Simulation summary

At the r2SCAN level, Ta₄Nb₄Pd in I4/mmm, #139 shows a lightness in the CIE L*a*b* color space of 82, an a* of 1, a b* coordinate in CIELAB colour space of 4 and a chroma (C*_ab) of 5. According to r2SCAN, PtAuSb in C2/m has a lightness in the CIE L*a*b* color space of 84, an a* of 0.00, a b* coordinate in CIELAB colour space of 7 and a chroma (C*_ab) of 7. At the r2SCAN level, Zr₃Ti₂Ga₃ in P6₃/mcm, #193 shows a lightness in the CIE L*a*b* color space of 78, an a* of -3, a b* coordinate in CIELAB colour space of 8 and a chroma (C*_ab) of 8. At the r2SCAN level, Hf4RuIr3 in I4/mmm shows a lightness in the CIE L*a*b* color space of 73, an a* of 3, a b* coordinate in CIELAB colour space of 4 and a chroma (C*_ab) of 5.